Computed values

C₁₄H₉Cl₂N₃O₃S [P1̄, no. 2] was studied in r2SCAN+rVV10, where its energy above hull equals 369 meV/atom, its cohesive energy equals 5.04 eV/atom and its density equals 1.72 g/cm³.
hexagonal close-packed xenon was studied in r2SCAN+rVV10, where its cohesive energy with spin-orbit coupling equals 0.18 eV/atom. In the lab, Xe (solid, Fm-3m) shows a cohesive energy of 0.17 eV per atom.
Within HSE06 with spin–orbit coupling, conduction-band electrons in KZn₂BO₃Br₂ [R32, no. 155] is found to have a highest power factor over relaxation time (300 K) of 2.7 ×10¹⁰ W/(m K² s), a highest power factor over relaxation time (600 K) of 7.6 ×10¹⁰ W/(m K² s) and a highest power factor over relaxation time (900 K) of 14 ×10¹⁰ W/(m K² s).
Within r²SCAN, Na2Si2O5 [P21/c] is found to have an energy above hull of 0.0 meV/atom, a cohesive energy of 5.58 eV/atom and a density of 2.60 g/cm³. In the lab, Na2Si2O5 (P21/c) shows a density of 2.6 g/cm³ (monoclinic).
Within HSE06, Bi2AuF12 [P-1] is found to have an electronic permittivity of 2.80, a refractive index of 1.67, a birefringence of 0.090, a reflectance below the gap of 0.064 and an electronic polarisability of 19.4 Å³ per formula unit.
Within GGA-PBEsol, a (10-11) film of IrRh2In4 (about 8 Å thick (on the ordered crystal's own axes), with Ga for the outermost In) is found to have a mean distance to the nearest neighbour of 2.537 Å, a height between the outermost atoms of 6.060 Å and a distance from a replaced site to the nearest atom of the rest of the film of 2.418 Å.
intermetallic TiNiRuAl [F4̄3m, no. 216] was studied in r²SCAN, where its bulk modulus equals 197 GPa.
ZrNi2Si2 [I4/mmm] was studied in r²SCAN, where its mean phonon frequency (Zr) equals 150 cm-1, its mean phonon frequency (Ni) equals 206 cm-1 and its mean phonon frequency (Si) equals 355 cm-1.
Within r2SCAN+rVV10, sodium tin arsenide (NaSn₂As₂) [R3̄m, no. 166] is found to have a magnetic moment of 0.0 μB per atom.
Within r²SCAN, intermetallic Ti₆Co₅Cu [Immm, no. 71] is found to have a site moments (Cu) of -0.09 μB.
Within MACE-MPA-0 (machine-learned potential), intermetallic ScCdPt₄ [F4̄3m, no. 216] is found to have a shear modulus (Hill average) of 50.19 GPa, a Young's modulus (Hill average) of 136.4 GPa, an elastic constant C11 of 209.5 GPa, an elastic constant C12 of 137.1 GPa, an elastic constant C44 of 62.45 GPa and a Poisson's ratio (Hill average) of 0.359.
potassium magnesium indium chloride (KMgInCl₄) [P2₁/m, no. 11] was studied in r2SCAN+rVV10, where its mean Bader charge (K) equals 0.86 e, its mean Bader charge (Mg) equals 1.71 e, its mean Bader charge (In) equals 0.82 e and its mean Bader charge (Cl) equals -0.85 e.